Ti₂NbCN₂ (space group R3̄m) was studied in r²SCAN with the coupling to phonons, where its r2SCAN Sommerfeld coefficient equals 5.58 mJ/(mol K²). Within r²SCAN with the coupling to phonons, Cu₅Zn₂Ge (space group Pm) is found to have a r2SCAN Sommerfeld coefficient of 6.39 mJ/(mol K²). YThAs₂ (space group R3̄m) was studied in r²SCAN with the coupling to phonons, where its r2SCAN Sommerfeld coefficient equals 4.39 mJ/(mol K²). Within r²SCAN with the coupling to phonons, Zr₃Rh₂IrIn₃ (space group P6̄) is found to have a r2SCAN Sommerfeld coefficient of 25.07 mJ/(mol K²). Within r²SCAN with the coupling to phonons, ScMoBC (space group Cmcm) is found to have a r2SCAN Sommerfeld coefficient of 2.69 mJ/(mol K²). ScPd₂Si (space group Cmcm) was studied in r²SCAN with the coupling to phonons, where its r2SCAN Sommerfeld coefficient equals 4.82 mJ/(mol K²). Within r²SCAN with the coupling to phonons, Nb₃AlC₂ (space group P6₃/mmc) is found to have a r2SCAN Sommerfeld coefficient of 5.11 mJ/(mol K²).